Simulation summary

1. PbLa2Br2 [P-3m1]: r2SCAN+rVV10 mean electron mass 0.39 m_e
2. monoclinic PdSbSe₃ [P2₁/m, No. 11]: r2SCAN+rVV10 permittivity at 633 nm (ε1) 3.9, permittivity at 633 nm (ε2) 23
3. CsRb2K3F6 [C2/m]: r2SCAN quadrupole coupling size (Rb) 9.40 MHz, highest NQR line (Rb) 4.76 MHz
4. monoclinic Sr₂TiF₇ [P2₁/c, No. 14]: r2SCAN+U energy above hull 0.0 meV/atom, density 4.41 g/cm³
5. zircon-type LuVO4 [I41/amd]: r2SCAN highest phonon frequency 978 cm-1, highest longitudinal phonon frequency at gamma 972 cm-1, mean phonon frequency 386 cm-1, Debye temperature of the mean phonon frequency 740 K, widest phonon gap 269 cm-1, zero point energy 71.7 meV/atom
6. orthorhombic YPd₄ [Imma, No. 74]: r2SCAN interband ε2 (0.5 eV) 32, interband ε2 (0.75 eV) 32, interband ε2 (1 eV) 32, interband ε2 (1.25 eV) 24, interband ε2 (1.5 eV) 25, interband ε2 (2 eV) 21
7. rhombohedral Sc₈As₃Te₄Se [R3̄m, No. 166]: r2SCAN computed band gap 0.0 eV
8. orthorhombic Mg₂CdHgS₂Se₂ [Pmm2, No. 25], under biaxial strain of +3% in the (010) plane: PBEsol lowest optical phonon at the zone centre (negative if imaginary) 29.64 cm⁻¹